CrFeCoSi [F-43m] by vdW-DF-cx => cell volume V 171.6 Å³, number of atoms in the cell 16
WP [P-6m2] by PBE => unit cell volume 29.30 Å³, number of atoms in the cell 2
bismoclite (BiOCl) [P4/nmm] by PBE => cell volume V 125.0 Å³, number of atoms in the cell 6, volume per atom 20.83 Å³
PbHgZn2Te4 [P3m1] by PBEsol => unit cell volume (8 atoms) 267.3 Å³
ScAl3N4 [P-43m] by r2SCAN+SOC => unit-cell volume 91.06 Å³, number of formula units Z 1
Kr [P63/mmc] by HSE06+D3 => cell volume 111.2 Å³, number of atoms in the cell 2, volume per atom 55.61 Å³
TaRh2Al [P4/mmm] by OFR2 => unit cell volume 57.11 Å³, number of atoms in the cell 4
ErSCl [Pmmn] by r2SCAN+rVV10 => cell volume V 154.3 Å³, number of formula units Z 2
ScIrRu2 [P4/mmm] by PBEsol => unit cell volume (4 atoms) 58.53 Å³
In4SbAs3 [P-43m] by PBE => unit-cell volume 250.5 Å³, number of formula units Z 1, volume per atom 31.32 Å³
BaTl2MoWO8 [R3m] by PBEsol => conventional cell volume (hexagonal axes, Z = 3) 689.8 Å³, volume per atom 17.69 Å³
TiSn3C4 [P3m1] by r2SCAN => unit cell volume (Z = 1) 122.7 Å³
Sc4In3YN8 [Pm] by r2SCAN => cell volume V 197.3 Å³, number of formula units Z 1, volume per atom 12.33 Å³
ThFe2Be2 [Fmmm] by r2SCAN => unit-cell volume 294.8 Å³, number of formula units Z 4
Cu2ZnSiSe2Te2 [Fmm2] by PBEsol => unit cell volume 745.4 Å³, number of formula units Z 4, volume per atom 23.29 Å³
Tl2MgO4 [Fd-3m] by r2SCAN => cell volume V (Z = 8) 785.1 Å³, volume per atom 14.02 Å³